When Hg2ZnTe3 (Imm2) is calculated with r²SCAN, the volume of the conventional unit cell (Z = 2) is 396.2 Å³.
When anatase-type iridium oxide is calculated with PBE, the unit cell volume is 148.7 Å³ and the number of atoms in the cell is 12.
We ran PBEsol on CdCu5O6 (Cm) and found that its unit cell volume is 278.4 Å³, its number of formula units Z is 2 and its volume per atom is 11.60 Å³.
When In4B2P3As3 (Cm) is calculated with PET-MAD-S 1.6 (machine-learned potential), the unit cell volume (24 atoms) is 512.3 Å³ and the volume per atom is 21.35 Å³.